First-principles data

monoclinic AuO4P in C2/c / r2SCAN+rVV10 / unit-cell volume (Z = 4) 323.0 Å³
Na4CoAuO5 in Cmcm / r2SCAN+U / unit-cell volume (Z = 4) 569.4 Å³
ScAl3N4 in Cm / r²SCAN / unit-cell volume (16 atoms) 181.6 Å³
monoclinic NpTe6Ti2Tl3 in C2/m / r2SCAN+rVV10 / unit-cell volume (Z = 2) 751.4 Å³
sinoite (N2OSi2) / PET-MAD-S 1.6 (machine-learned potential) / unit-cell volume (Z = 4) 237.8 Å³ / volume per atom 11.89 Å³
Ir3Si2 in C2/m / vdW-DF3-opt2 / unit-cell volume 143.0 Å³ / number of atoms in the cell 10
MgZnO2 in R-3m / PBEsol+D3(BJ) / unit-cell volume (hexagonal axes, 12 atoms) 111.9 Å³
rock-salt CsH / GGA-PBE / unit-cell volume 271.4 Å³ / number of formula units Z 4
orthorhombic GeSi3Sn2 in Imm2 / GGA-PBEsol / unit-cell volume 297.0 Å³ / number of atoms in the cell 12
trigonal Ge5Si in P3m1 / Tersoff (force field) / unit-cell volume (6 atoms) 133.0 Å³ / volume per atom 22.16 Å³
tetragonal HfInZr4 in P4/mmm / DFT-LDA / unit-cell volume (6 atoms) 128.1 Å³
rhombohedral AlB5N4Sb2 in R3 / r²SCAN / unit-cell volume (hexagonal axes, Z = 3) 397.8 Å³
tetragonal CuIrMg4 in I422 / r²SCAN / unit-cell volume (12 atoms) 215.5 Å³
tetragonal NiRuSi2 in P4mm / GGA-PBEsol / unit-cell volume 48.66 Å³ / number of atoms in the cell 4
tetragonal AgAl3Cu3 in I4mm / MACE-MPA-0 (machine-learned potential) / unit-cell volume 198.6 Å³ / number of atoms in the cell 14
full-Heusler GeRu2V / B3LYP / unit-cell volume 221.1 Å³ / number of atoms in the cell 16 / volume per atom 13.82 Å³
cubic O4Pd3Sc in Pm-3n / r²SCAN / unit-cell volume (16 atoms) 189.1 Å³
trigonal AsGd3S2 in P-3m1 / r2SCAN+rVV10 / unit-cell volume (6 atoms) 136.6 Å³
Mg3Ir5B2 in P4/mbm / r²SCAN / unit-cell volume 263.8 Å³ / number of formula units Z 2
tetragonal Al2Ir2La in I4/mmm / MACE-MPA-0 (machine-learned potential) / unit-cell volume 191.6 Å³ / number of formula units Z 2
tetragonal Ni2PdTl in P4/mmm / r²SCAN / unit-cell volume 57.56 Å³ / number of formula units Z 1
GaBr in Cmcm / r2SCAN+D4 / unit-cell volume 214.1 Å³ / number of formula units Z 4
Ir3PtGa4 in P4/mmm / PET-OMat-S (machine-learned potential) / unit-cell volume (8 atoms) 116.7 Å³
monoclinic Au3In2Pd2 in C2/m / MACE-MPA-0 (machine-learned potential) / unit-cell volume 254.6 Å³ / number of formula units Z 2
orthorhombic GeHf2O8Si in Pmma / SevenNet-0 (machine-learned potential) / unit-cell volume (24 atoms) 257.6 Å³
AuSbTe in C2/m / r²SCAN / unit-cell volume 317.4 Å³ / number of atoms in the cell 12 / volume per atom 26.45 Å³
tetragonal AgRuTa2 in I4/mmm / GGA-PBEsol / unit-cell volume (8 atoms) 128.0 Å³
cubic IrZn2 in Fm-3m / optB88-vdW / unit-cell volume (12 atoms) 207.6 Å³
cubic FeNi in Pm-3m / CHGNet 0.3.0 (machine-learned potential) / unit-cell volume 23.05 Å³ / number of atoms in the cell 2
orthorhombic Rb2S3 in Cmc2_1 / r²SCAN / unit-cell volume (Z = 4) 613.3 Å³
monoclinic Hf3S8Ti in P2/m / r2SCAN+D3(BJ) / unit-cell volume 256.9 Å³ / number of formula units Z 1
tetragonal LaNa3Sb2 in I-42d / r2SCAN+rVV10 / unit-cell volume (24 atoms) 819.6 Å³